Simulation summary

Ca2TiF6 (space group P-31m)
functional: r2SCAN+U
volume of the unit cell: 128.9 Å³
number of formula units Z: 1
volume per atom: 14.32 Å³

Ti (space group Im-3m, no. 229)
functional: PBE
remark: doubtful
volume of the unit cell: 34.72 Å³
number of atoms in the cell: 2

tin selenide SnSe2 (space group R-3m, no. 166)
functional: rVV10
volume of the unit cell (hexagonal axes): 248.1 Å³
number of formula units Z: 3

magnesium nickel oxide Mg2NiO3 (space group P-3m1, no. 164)
functional: HSE06
volume of the unit cell: 55.24 Å³
number of formula units Z: 1

Ba-Ir-Al-Ga compound Ba4Ir2AlGa (space group Pm, no. 6)
functional: HSE06
volume of the unit cell: 300.5 Å³
number of formula units Z: 1

rock salt CsCl (space group Fm-3m, no. 225)
functional: PET-OMAD-S (machine-learned potential)
volume of the unit cell: 327.0 Å³
number of formula units Z: 4

γ-Ge3N4 (space group Fd-3m, no. 227)
functional: PET-OMAD-S (machine-learned potential)
volume of the unit cell (56 atoms): 556.7 Å³

C2Cl6 (space group R-3, no. 148)
functional: optB86b-vdW
volume of the unit cell (hexagonal axes): 526.8 Å³
number of formula units Z: 3

CdCu6In (space group P-6m2)
functional: r2SCAN
volume of the unit cell: 109.3 Å³
number of atoms in the cell: 8
volume per atom: 13.66 Å³

lithium calcium vanadium oxide LiCaVO4 (space group I-4, no. 82)
functional: r2SCAN
volume of the unit cell (14 atoms): 171.5 Å³

TiV5C4N2 (space group C2, no. 5)
functional: SOGGA11
volume of the unit cell (Z = 2): 222.2 Å³
volume per atom: 9.258 Å³

radium titanium oxide Ra4TiO6 (space group I4/mmm, no. 139)
functional: r2SCANh
volume of the unit cell: 414.0 Å³
number of atoms in the cell: 22

Pd-In compound Pd2In3 (space group P-3m1, no. 164)
functional: TM
volume of the unit cell (Z = 1): 98.23 Å³
volume per atom: 19.65 Å³

In2Al2AsSb3 (space group Pmm2, no. 25)
functional: r2SCAN
volume of the unit cell: 243.3 Å³
number of formula units Z: 1

lanthanum lithium cadmium arsenide LaLiCdAs2 (space group P3m1, no. 156)
functional: LDA
volume of the unit cell: 112.6 Å³
number of atoms in the cell: 5

BiInO3 (space group Pna21)
functional: PBEsol
volume of the unit cell (20 atoms): 279.7 Å³
volume per atom: 13.98 Å³